First-principles data

[DFT-r2SCAN] GeScY [P-62m]: unit cell volume = 207.8 Å³, number of formula units Z = 3